Calculated properties

Q: What does r2SCAN give for NbMoFe4 (F-43m)?
A: The electronic DOS at the Fermi energy is 0.66 per eV per atom.

Task: estimate the r2SCAN result for ZrCoIrGa (F-43m).
Answer: electronic DOS at the Fermi energy 0.29 per eV per atom

Q: What does r2SCAN give for Y3ZnGa3 (C2/m)?
A: The electronic DOS at the Fermi energy is 0.42 per eV per atom.

Q: What does r2SCAN give for Ni4In3Ga2 (C2/m)?
A: The electronic DOS at the Fermi energy is 0.39 per eV per atom.

Task: estimate the r2SCAN result for TaNb2Ir (P42/mmc).
Answer: electronic DOS at the Fermi energy 0.46 per eV per atom

Q: What does r2SCAN give for AlFe$_{2}$ (#12)?
A: The electronic DOS at the Fermi energy is 0.48 per eV per atom.

Task: estimate the r2SCAN result for Ge$_{4}$Ni$_{5}$Sr$_{2}$ (#69).
Answer: electronic DOS at the Fermi energy 0.68 per eV per atom

Task: estimate the r2SCAN result for Ba$_{2}$NiZn$_{6}$ (#164).
Answer: electronic DOS at the Fermi energy 0.52 per eV per atom

Q: What does r2SCAN give for FeMnRu$_{2}$ (#123)?
A: The electronic DOS at the Fermi energy is 0.71 per eV per atom.

Q: What does r2SCAN give for IrLa$_{2}$Ni$_{3}$Si$_{4}$ (#99)?
A: The electronic DOS at the Fermi energy is 0.58 per eV per atom.

Q: What does r2SCAN give for Al$_{2}$MnRh$_{3}$ (#164)?
A: The electronic DOS at the Fermi energy is 0.21 per eV per atom.

Task: estimate the r²SCAN+U result for CuNiAuO4 (Imma).
Answer: electronic DOS at the Fermi energy 0.36 per eV per atom

Q: What does r2SCAN give for InPd$_{2}$Sr$_{6}$ (#71)?
A: The electronic DOS at the Fermi energy is 0.67 per eV per atom.

Q: What does r2SCAN give for NiSbZr (#62)?
A: The electronic DOS at the Fermi energy is 0.48 per eV per atom.

Task: estimate the r2SCAN result for AgAuCuMg$_{3}$Y$_{3}$ (#174).
Answer: electronic DOS at the Fermi energy 0.72 per eV per atom

Task: estimate the r2SCAN result for rhombohedral ordered Ba0.5Ca0.5LaIn2 (R-3m).
Answer: electronic DOS at the Fermi energy 0.62 per eV per atom

Q: What does r2SCAN give for Co3Si (Fm-3m)?
A: The electronic DOS at the Fermi energy is 0.70 per eV per atom.

Task: estimate the r2SCAN result for LiSrPd (P4/nmm).
Answer: electronic DOS at the Fermi energy 0.39 per eV per atom

Task: estimate the r2SCAN result for BiNTi$_{6}$ (#166).
Answer: electronic DOS at the Fermi energy 0.68 per eV per atom

Q: What does r2SCAN give for tetragonal Sn2ZnHo (P4/nmm)?
A: The electronic DOS at the Fermi energy is 0.38 per eV per atom.

Task: estimate the r2SCAN result for MgCu4Sn-type LaMgNi$_{4}$.
Answer: electronic DOS at the Fermi energy 0.63 per eV per atom

Task: estimate the r²SCAN+rVV10 result for La$_{2}$NiSb$_{2}$ (#194).
Answer: electronic DOS at the Fermi energy 0.16 per eV per atom

Task: estimate the r2SCAN result for Sc3Zr3In2 (Pmmm).
Answer: electronic DOS at the Fermi energy 0.72 per eV per atom

Task: estimate the r2SCAN result for AlCu (#12).
Answer: electronic DOS at the Fermi energy 0.23 per eV per atom

Q: What does r2SCAN give for La2Cu4InGe3 (P-4m2)?
A: The electronic DOS at the Fermi energy is 0.36 per eV per atom.

Q: What does r2SCAN give for TaV$_{8}$Zr$_{3}$ (#160)?
A: The electronic DOS at the Fermi energy is 1.51 per eV per atom.

Task: estimate the r2SCAN result for La6Ga2N (C2/m).
Answer: electronic DOS at the Fermi energy 0.59 per eV per atom

Task: estimate the r²SCAN+rVV10 result for EuTc2O8 (P-3m1).
Answer: electronic DOS at the Fermi energy 0.21 per eV per atom

Task: estimate the r2SCAN result for Au$_{2}$SbY (#139).
Answer: electronic DOS at the Fermi energy 0.35 per eV per atom

Task: estimate the r2SCAN result for ordered Ta$_{0.9375}$Nb$_{0.0625}$ (#65).
Answer: electronic DOS at the Fermi energy 1.27 per eV per atom

Task: estimate the r2SCAN result for AlEu$_{2}$NaP$_{3}$ (#12).
Answer: electronic DOS at the Fermi energy 0.34 per eV per atom

Q: What does r2SCAN give for B$_{24}$K$_{3}$Lu (#38)?
A: The electronic DOS at the Fermi energy is 0.090 per eV per atom.